We ran Boltzmann equation in r2SCAN+U on MgCr2O4 (Fd-3m) and found that its relative contribution of phonon coherences to the lattice thermal conductivity at 300 K (BTE, r2SCAN+U) is 1.27 % and its mode-averaged phonon linewidth normalized by frequency at 300 K in r2SCAN with a Hubbard U correction is 0.4 %.
When KTlPb2Cl6 (R3) is calculated with DFT-PBEsol, the me* is 0.96 m_0.
When hexagonal YCo6As4 (#187) is calculated with DFT (r2SCAN), the Vzz at the Y nucleus is -3.78 ×10²¹ V/m² and the electric field gradient asymmetry η at the yttrium nucleus is 0.09.
We ran DFT (r2SCAN) on orthorhombic TiTaW4 (#65) and found that its mean density of states in a window of roughly ±0.2 eV centred on EF is 0.664 states/eV per atom, its intraband plasma frequency ωp (isotropic average) is 5.851 eV and its direction-averaged ρλ is 9.036 10⁻¹⁶ Ω m².
We ran DFT-PBEsol on HfZr2Ru3 (P4/mmm) (-3% uniaxial strain along [001]) and found that its lowest zone-center optical phonon frequency (negative if imaginary) is 79.31 cm-1.
When the (104) face of orthorhombic Sc6Hf2Zr (#38) is calculated with DFT-PBEsol, the γ_surf is 1.57 J/m².
When monoclinic BaNbF7 (#11) is calculated with r2SCAN shifted to the HSE06 gap, the static refractive index n(0) is 1.59, the ion-clamped dielectric constant is 2.52, the 589 nm refractive index is 1.60, the long-wavelength birefringence is 0.015, the optical anisotropy Δn (589 nm) is 0.016 and the Abbe number is 65.
When orthorhombic Th2FeB10 (#55) is calculated with DFT (r2SCAN), the rigidity modulus is 173 GPa and the elastic modulus (E) is 409 GPa.